{"formula": "Ni₃Zn₄", "sg": "P6₃/m, hexagonal", "xc": "PBEsol+DMFT at 600 K with a fixed double counting", "minimum of the magnetic-ion character at the VBM and at the CBM (DMFT, 0 if gapless or if the gap is set by a wide band) [%]": 0.00}
{"formula": "Mn₂GaGe", "sg": "I4/mmm, tetragonal", "case": "double counting: fixed, kelvin: 600", "xc": "r2SCAN+DMFT at 600 K with a fixed double counting", "minimum of the magnetic-ion character at the VBM and at the CBM (DMFT, 0 if gapless or if the gap is set by a wide band) [%]": 0.00}
{"formula": "SrNiPd₄", "sg": "P6̄m2, hexagonal", "case": "double counting: fixed, bands: r2scan, kelvin: 600", "xc": "r2SCAN+DMFT at 600 K with a fixed double counting", "minimum of the magnetic-ion character at the VBM and at the CBM (DMFT, 0 if gapless or if the gap is set by a wide band) [%]": 0.00}
{"formula": "Fe₇CoRh₆", "sg": "P4/mmm, tetragonal", "xc": "r2SCAN+DMFT at 600 K with a fixed double counting", "minimum of the magnetic-ion character at the VBM and at the CBM (DMFT, 0 if gapless or if the gap is set by a wide band) [%]": 0.00, "mean persistent Fe moment (DMFT) [μB]": 2.72}
{"formula": "ScIrO₄", "sg": "P2₁/c, monoclinic", "xc": "r2SCAN+DMFT at 600 K", "minimum of the magnetic-ion character at the VBM and at the CBM (DMFT, 0 if gapless or if the gap is set by a wide band) [%]": 0.00}
{"formula": "Ti₃MoMn₆Al₂", "sg": "P3m1, trigonal", "case": "double counting: fixed, bands: pbesol, kelvin: 600", "xc": "PBEsol+DMFT at 600 K with a fixed double counting", "minimum of the magnetic-ion character at the VBM and at the CBM (DMFT, 0 if gapless or if the gap is set by a wide band) [%]": 0.00}
{"formula": "MgFeTe2", "sg": "P-3m1", "case": "double counting: fixed, bands: pbesol, kelvin: 600", "xc": "PBEsol+DMFT at 600 K with a fixed double counting", "minimum of the magnetic-ion character at the VBM and at the CBM (DMFT, 0 if gapless or if the gap is set by a wide band) [%]": 0.00, "mean persistent Fe moment (DMFT) [μB]": 3.09}
{"formula": "MnNiSi2", "sg": "P21", "case": "double counting: fixed, kelvin: 600", "xc": "r2SCAN+DMFT at 600 K with a fixed double counting", "minimum of the magnetic-ion character at the VBM and at the CBM (DMFT, 0 if gapless or if the gap is set by a wide band) [%]": 0.00}
{"formula": "Ti₅VCrBi", "sg": "Pmm2, orthorhombic", "case": "double counting: fixed, bands: pbesol, kelvin: 300", "xc": "PBEsol+DMFT at 300 K with a fixed double counting", "minimum of the magnetic-ion character at the VBM and at the CBM (DMFT, 0 if gapless or if the gap is set by a wide band) [%]": 0.00}
{"formula": "Ru2CrSi", "sg": "Fm-3m", "case": "double counting: fixed, bands: r2scan, kelvin: 600", "xc": "r2SCAN+DMFT at 600 K with a fixed double counting", "minimum of the magnetic-ion character at the VBM and at the CBM (DMFT, 0 if gapless or if the gap is set by a wide band) [%]": 47}
{"formula": "NbVCr", "sg": "Imma, orthorhombic", "xc": "PBEsol+DMFT at 600 K with a fixed double counting", "minimum of the magnetic-ion character at the VBM and at the CBM (DMFT, 0 if gapless or if the gap is set by a wide band) [%]": 0.00, "mean persistent Cr moment (DMFT) [μB]": 0.11}
{"formula": "C16 Zr₂Fe", "case": "double counting: fixed, bands: pbesol, kelvin: 600", "xc": "PBEsol+DMFT at 600 K with a fixed double counting", "minimum of the magnetic-ion character at the VBM and at the CBM (DMFT, 0 if gapless or if the gap is set by a wide band) [%]": 0.00}
{"formula": "NiHg₄", "sg": "Im3̄m, cubic", "xc": "PBEsol+DMFT at 600 K with a fixed double counting", "minimum of the magnetic-ion character at the VBM and at the CBM (DMFT, 0 if gapless or if the gap is set by a wide band) [%]": 0.00}
{"formula": "Fe6BeSi", "sg": "P-6m2", "case": "double counting: fixed, bands: r2scan, kelvin: 600", "xc": "r2SCAN+DMFT at 600 K with a fixed double counting", "minimum of the magnetic-ion character at the VBM and at the CBM (DMFT, 0 if gapless or if the gap is set by a wide band) [%]": 0.00}
{"formula": "Ni₂SiO₄ spinel", "xc": "PBEsol+DMFT at 600 K", "minimum of the magnetic-ion character at the VBM and at the CBM (DMFT, 0 if gapless or if the gap is set by a wide band) [%]": 56}
{"formula": "NbMn₆Al₆Si₈", "sg": "I4/mmm, tetragonal", "case": "u: 6.6, double counting: fixed, bands: pbesol, kelvin: 600", "xc": "PBEsol+DMFT at 600 K with U = 6.6 eV and a fixed double counting", "minimum of the magnetic-ion character at the VBM and at the CBM (DMFT, 0 if gapless or if the gap is set by a wide band) [%]": 0.00}